r2SCAN predicts that Ti2Ru5B4 in Pbam (no spin) has a density ρ of 8.76 g/cc, an atomization energy per atom of 6.57 eV/atom and a N(EF) of 0.309 per eV per atom. r2SCAN+rVV10 gives the lead bismuth selenide Pb5Bi2Se8 in P-3m1, no. 164 a density ρ of 7.98 g/cc, a signed distance to the hull of all other phases (positive above) of 4 meV per atom and an atomization energy per atom of 3.40 eV/atom. r2SCAN+rVV10 predicts that the barium lead oxide Ba3Pb2O3 in P4/nmm, no. 129 has a density ρ of 7.77 g/cc, a signed distance to the hull of all other phases (positive above) of 24 meV per atom, an atomization energy per atom of 4.78 eV/atom and a N(EF) of 0.14 per eV per atom. r2SCAN gives the nickel chromium telluride NiCr2Te4 in Fd-3m, no. 227 a density ρ of 6.56 g/cc. r2SCAN+rVV10 gives glassy Y–Hf–Zr–Si–O (20.2 at.% Y, 7.3 at.% Hf, 7.3 at.% Zr, 1.8 at.% Si and 63.3 at.% O) (remark: a learned potential made the glass) a density ρ of 5.97 g/cc. r2SCAN+rVV10 predicts that glassy Al–Si–O (20.6 at.% Al, 16.2 at.% Si and 63.2 at.% O) (remark: a learned potential made the glass) has a density ρ of 2.718 g/cc, a Young's modulus of elasticity of 108.015 GPa, a mean number of nearest neighbours around a cation of 4.261, a mean bond length ⟨d⟩ of 1.725 angstrom and an energy of formation ΔEf of -3.055 eV/atom. r2SCAN+rVV10 predicts that the zinc iron aluminum telluride ZnFeAl2Te6 in P1, no. 1 has a density ρ of 5.49 g/cc, a signed distance to the hull of all other phases (positive above) of 56 meV per atom, an atomization energy per atom of 3.27 eV/atom and a N(EF) of 0.04 per eV per atom. r2SCAN gives intermetallic Sc3IrRhPb in I4/mmm, no. 139 a density ρ of 9.075 g/cc, a nearest-neighbor distance averaged over all atoms of 2.839 angstrom, a length of lattice vector a of 4.509 angstrom, a c of 22.94 angstrom and an average distance from the Pb site to its 12 nearest neighbors of 3.283 angstrom. r2SCAN predicts that ThCN in C2/m has a density ρ of 8.42 g/cc, a signed distance to the hull of all other phases (positive above) of 30 meV per atom and an atomization energy per atom of 7.26 eV/atom. r2SCAN gives the potassium copper scandium sulfide KCuSc2S4 in Cmcm, no. 63 a density ρ of 3.30 g/cc, a signed distance to the hull of all other phases (positive above) of 8 meV per atom and an atomization energy per atom of 4.84 eV/atom. HSE06 predicts that the gallium zirconium selenide Ga2ZrSe4 in R3m, no. 160 has a density ρ of 5.08 g/cc and a signed distance to the hull of all other phases (positive above) of 144 meV per atom. r2SCAN predicts that the gold tin germanide AuSn5Ge in R3m, no. 160 has a density ρ of 6.72 g/cc, a signed distance to the hull of all other phases (positive above) of 92 meV per atom, an atomization energy per atom of 3.32 eV/atom and a N(EF) of 0.39 per eV per atom. r2SCAN gives the iridium gallium arsenide Ir3GaAs2 in Pnma, no. 62 a density ρ of 14.01 g/cc, a signed distance to the hull of all other phases (positive above) of 90 meV per atom, an atomization energy per atom of 5.33 eV/atom and a N(EF) of 0.30 per eV per atom. r2SCAN+rVV10 predicts that the barium oxide Ba9O8 in I4/mmm, no. 139 has a density ρ of 5.95 g/cc, a signed distance to the hull of all other phases (positive above) of 33 meV per atom, an atomization energy per atom of 5.15 eV/atom and a N(EF) of 0.20 per eV per atom. r2SCAN gives the lead mercury telluride Pb3HgTe4 in C2/m, no. 12 a density ρ of 8.289 g/cc, a nearest-neighbor distance averaged over all atoms of 3.143 angstrom, a length of lattice vector a of 15.04 angstrom, a b of 4.528 angstrom, a c of 7.921 angstrom and a lattice angle β of the conventional cell of 98.31 degrees. r2SCAN gives the hafnium gallium nitride Hf4GaN2 in P63/mmc, no. 194 a density ρ of 12.46 g/cc, a signed distance to the hull of all other phases (positive above) of 70 meV per atom, an atomization energy per atom of 6.69 eV/atom and a N(EF) of 0.47 per eV per atom. r2SCAN predicts that intermetallic HfInGa2 in Cmcm, no. 63 has a density ρ of 9.19 g/cc, a signed distance to the hull of all other phases (positive above) of 17 meV per atom, an atomization energy per atom of 3.97 eV/atom and a N(EF) of 0.32 per eV per atom. r2SCAN predicts that CaRhO in P42/mmc has a density ρ of 5.656 g/cc, a nearest-neighbor distance averaged over all atoms of 2.118 angstrom, a length of lattice vector a of 3.871 angstrom, a c of 6.231 angstrom and an average distance from the O site to its 2 nearest neighbors of 1.935 angstrom. r2SCAN gives SiAs2S5 in P21/c a density ρ of 2.71 g/cc, a signed distance to the hull of all other phases (positive above) of 1 meV per atom and an atomization energy per atom of 3.54 eV/atom. r2SCAN+rVV10 predicts that SiBOF5 in P21/m, no. 11 has a density ρ of 2.43 g/cc, a signed distance to the hull of all other phases (positive above) of 29 meV per atom and an atomization energy per atom of 5.40 eV/atom. r2SCAN+rVV10 gives BiSbS3 in R3m a density ρ of 5.61 g/cc, a signed distance to the hull of all other phases (positive above) of 59 meV per atom and an atomization energy per atom of 3.22 eV/atom. r2SCAN predicts that the mercury cadmium niobium oxide HgCdNb2O7 in Ima2, no. 46 has a density ρ of 7.08 g/cc, a signed distance to the hull of all other phases (positive above) of 22 meV per atom and an atomization energy per atom of 5.30 eV/atom. r2SCAN+rVV10 gives amorphous Ge45Se39Te16 (remark: a learned potential made the glass) a density ρ of 4.89 g/cc. r2SCAN gives Sc3GaO6 in Ia-3 a density ρ of 4.38 g/cc and an atomization energy per atom of 6.57 eV/atom.